Calculated properties

1. vanadium monoxide (VO) in P4/nmm, #129, (001) surface, d_slab = 8.9 Å: r2SCAN (remark: doubtful: this method may have relaxed the cell to another structure than the given one) surface energy per unit area 0.01 J/m^2
2. AlRu₃Zr₂ in P4/mmm, #123: r2SCAN density of states at the Fermi level 0.29 per eV per atom
3. Nb₃Te₄(12-30) slab in P6₃/m, #176: r2SCAN surface energy per unit area 0.59 J/m^2
4. Zn₆Mg₃Ba₂ in Cmmm, #65: r2SCAN unscreened Drude plasma energy 4.26 eV, minimum unscreened plasma energy over polarizations 3.81 eV, lowest volume plasmon energy Ep 10.20 eV, plasmonic quality factor −ε1/ε2 at 633 nm 0.95, solar absorptance at zero transmittance 30 %, visible light transmittance of a 10 nm film 34 %
5. MoPO₄F in C2/m, #12, temperature: 300 K: r2SCAN+U median heat-carrier MFP 14 nm, median group speed of heat-conducting phonon modes 3.0 km s⁻¹, median τ of heat-carrying phonons 4.1 ps
6. SnTe₅ in C2/m, #12: r2SCAN+rVV10 elastic constant C46 3.4 GPa
7. strontium trisulfide (SrS₃) in Aea2, #41: r2SCAN+rVV10 shifted to the HSE06 gap computed excess of the optical onset over the energy gap 0.43 eV, direct absorption onset at α = 10 μm⁻¹ 3.36 eV, optical absorption coefficient for vertical transitions at a wavelength of 589 nm 0.42 per μm, theoretical maximum power conversion efficiency of a 0.5 μm thick solar cell from direct absorption 14.1 %
8. TaCu₃Te₂Se₂ in Cmm2, #35: r2SCAN+rVV10 electric field gradient Vzz at Se -9.18 ×10²¹ V/m², ηQ(Se) 0.02
9. NiSrF₅ in C2/c, #15: r2SCAN+U electric field gradient Vzz at Sr 1.21 ×10²¹ V/m², ηQ(Sr) 0.32, absolute value of the nuclear quadrupole coupling constant of strontium 8.93 MHz, Sr NQR frequency ν_NQR (highest line) 1.48 MHz, electric field gradient Vzz at Ni -9.35 ×10²¹ V/m², ηQ(Ni) 0.50
10. Al₅IrNiSr in Imm2, #44: r2SCAN average Sr Bader charge 1.36 e, average Ni Bader charge -3.53 e, average Ir Bader charge -4.60 e, average Al Bader charge 1.35 e
11. AcRb₃F₇ in Cm, #8: r2SCAN net spin moment 0.09 μB per atom
12. germanium(II) oxide (GeO), substitutional As impurity at the O site in a sheet, doped with 25% arsenic: HSE06 (remark: doubtful) workfunction 4.26 eV